Computed values

r²SCAN+U predicts that Cr2TcAsO6 (P1) has a μ0M of 0.41 T.